Calculated properties

Compound, Space group, System, Functional, Remark, Theoretical band gap [eV]
CoNiCuSn₂, "P3m1, No. 156", biaxially strained by +1% in the (112̄0) plane, HISS, -, 0.00
InZr3N2, P63/mmc, -, HSE06 hybrid DFT, -, 0.00
Y₂HfCo₉, "R3̄m, No. 166", -, r2SCAN meta-GGA, -, 0.00
Ba4Bi2O, I4mm, -, HSE06 hybrid DFT, -, 1.11
Sc₂SnGeO₇, "Cm, No. 8", -, DFT-LDA, -, 3.54
Ag₂AuAsTe₄, "P2/m, No. 10", -, HSE06 hybrid DFT, -, 0.00
RbCdB₃O₆, "C2/c, No. 15", -, r2SCAN meta-GGA, -, 4.33
NaNdW2O8, I-4, -, HSE06 hybrid DFT, 4f levels left out, 5.55
MgZr(BO3)2, R-3, -, HSE06 hybrid DFT, -, 6.13
LiRuO₃, "R3c, No. 161", -, PBEsol+DMFT, -, 0.00
BaPd₅, "P6/mmm, No. 191", -, r2SCAN meta-GGA, -, 0.00
USbS, I4/mmm, -, PBEsol+SOC, -, 0.00
C₂ClNO, "P1̄, No. 2", -, HSE06+D3, -, 5.13
ordered CdS₀.₇₅Se₀.₁₂₅Te₀.₁₂₅, "R3m, No. 160", -, HSE06 hybrid DFT, -, 0.53
Al₂SSe₂, "I4₁md, No. 109", -, PBEsol+SOC, -, 2.51
ordered Hg₀.₄Zn₀.₆Se₀.₄S₀.₂Te₀.₄, "Cm, No. 8", -, HSE06 hybrid DFT, -, 0.86
AlB₄N₅, "Imm2, No. 44", biaxially strained by -1% in the (001) plane, r2SCAN meta-GGA, -, 3.80
Y₄Cu₇O₁₆, "P1̄, No. 2", -, HSE06 hybrid DFT, -, 1.08
A15 V₃Co, -, -, r2SCAN meta-GGA, -, 0.00
RbAgPo, "P6₃/mmc, No. 194", -, r2SCAN+rVV10, -, 0.10
C₁₄H₁₁ClN₂O, "P1̄, No. 2", -, HSE06 hybrid DFT, -, 4.02
Ge₄Si₅O₁₈, "C2, No. 5", -, DD-r2SCANH with spin-orbit coupling, -, 9.08
Pb₁₂Ta₉O₂₀F₂₉, "I4/m, No. 87", -, r2SCAN meta-GGA, -, 3.03
Hf₂Pd₂AlSb, "I4̄2d, No. 122", -, HSE06 hybrid DFT, -, 0.69